Crystal; Symmetry; Case; experiment; Functional; Remark; Result
tetragonal Al1 B4 N5; I-4m2, No. 119; -2.25% biaxial strain in the (001) plane, other dimensions held; -; r²SCAN; -; "lowest optical phonon frequency at Γ (imaginary shown as negative) 250.8 1/cm; one-third of the trace of the high-frequency dielectric tensor 4.502; direction-averaged n(0) 2.122; linear birefringence (e-ray index minus o-ray index) 0.026"
FeCu2Ga4; I4/mmm; on the lattice of FeCu2Al4; -; PBEsol; -; lowest optical phonon frequency at Γ (imaginary shown as negative) 66.81 1/cm
tetragonal Mg5 Pd1; P4/mmm, No. 123; -; -; MACE-MPA-0 (machine-learned potential); -; lowest optical phonon frequency at Γ (imaginary shown as negative) 82.22 1/cm
HfO2; Pa-3; on the lattice of RuO2; -; HSE06; -; lowest optical phonon frequency at Γ (imaginary shown as negative) -253.4 1/cm
orthorhombic Ni2 Ru3; Cmmm, No. 65; -; -; r²SCAN; -; lowest optical phonon frequency at Γ (imaginary shown as negative) 99.75 1/cm
TaIrAuNi; I-4m2; -; -; PBEsol; -; lowest optical phonon frequency at Γ (imaginary shown as negative) 105.4 1/cm
orthorhombic As3 Au4 P1 Sr4; Imm2, No. 44; -1.5% biaxial strain in the (001) plane; -; HSE06; -; lowest optical phonon frequency at Γ (imaginary shown as negative) 26.57 1/cm
monoclinic dibarium trisilicate; P21, No. 4; +1.5% biaxial strain in the (001) plane, other dimensions held; unstrained Ba2Si3O8 (orthorhombic): refractive index 1.645 (single crystal, at 589 nm, greatest principal value); PBEsol; -; "lowest optical phonon frequency at Γ (imaginary shown as negative) 37.70 1/cm; one-third of the trace of the high-frequency dielectric tensor 2.835; direction-averaged n(0) 1.684"
tetragonal Ge2 Hg1 Ni1 Y1; I-4m2, No. 119; +1.5% biaxial strain in the (001) plane; -; MACE-MPA-0 (machine-learned potential); -; lowest optical phonon frequency at Γ (imaginary shown as negative) -52.05 1/cm
tetragonal Ge1 Mn2 Se4; I-42m, No. 121; -; -; r²SCAN; doubtful: it relaxed to a cell whose proportions differ from the given one's by over 8%; lowest optical phonon frequency at Γ (imaginary shown as negative) 59.85 1/cm
orthorhombic Ga1 Li1 S1 Se1; I212121, No. 24; +0.75% biaxial strain in the (001) plane; -; CHGNet 0.3.0 (machine-learned potential); -; lowest optical phonon frequency at Γ (imaginary shown as negative) 40.95 1/cm
orthorhombic Au1 Cl1 Rb2; Cmcm, No. 63; -2.4% uniaxial strain along [010]; -; HSE06; -; lowest optical phonon frequency at Γ (imaginary shown as negative) 24.36 1/cm
ScTlSSe; P-6m2; -; -; SevenNet-l3i5 (machine-learned potential); -; lowest optical phonon frequency at Γ (imaginary shown as negative) 27.84 1/cm
rhombohedral C2 Cd1 Ni1 O6; R-3, No. 148; -2% biaxial strain in the (0001) plane; -; PBEsol; -; lowest optical phonon frequency at Γ (imaginary shown as negative) 134.2 1/cm
trigonal Si3 Sn1; P3m1, No. 156; -; -; SevenNet-l3i5 (machine-learned potential); -; lowest optical phonon frequency at Γ (imaginary shown as negative) 39.29 1/cm
orthorhombic Al1 Ga4 P4 Sb1; Imm2, No. 44; -2% biaxial strain in the (001) plane; -; MACE-MPA-0 (machine-learned potential); -; lowest optical phonon frequency at Γ (imaginary shown as negative) 64.74 1/cm